Calculated properties

| crystal | symmetry | theory | result |
|---|---|---|---|
| InKLi2F6 | Fm-3m | DFT-r2SCAN | cell volume (Z = 4) 725.0 Å³; volume per atom 18.12 Å³ |
| CoCsO2 | Cc | r²SCAN+U | cell volume (16 atoms) 288.8 Å³ |
| RuP2 | Immm | vdW-DF | cell volume (6 atoms) 96.13 Å³ |
| FeB-type zirconium monosilicide | - | DFT-r2SCAN | cell volume (Z = 4) 141.3 Å³ |
| Ag2Ti | P4/nmm | DFT-r2SCAN | cell volume (Z = 2) 103.2 Å³ |
| HgCdSeTe | I212121 | DFT-PBEsol | cell volume 501.2 Å³; number of formula units Z 4 |
| Pt3In2Al | P6/mmm | DFT-r2SCAN | cell volume (Z = 1) 117.7 Å³ |
| Hf8Ti | P6/mmm | DFT-HSE06 | cell volume (9 atoms) 196.2 Å³ |
| Cu2MnB4 | Immm | DFT (LDA) | cell volume 110.7 Å³; number of formula units Z 2 |
| C6H9GdO9 | P21 | r²SCAN+rVV10 | cell volume 470.5 Å³; number of formula units Z 2 |
| chalcopyrite lithium indium disulfide | I-42d | r²SCAN+rVV10 | cell volume 359.4 Å³; number of atoms in the cell 16 |
| AlAsSe | P21/m | DFT (LDA) | cell volume 149.6 Å³; number of atoms in the cell 6 |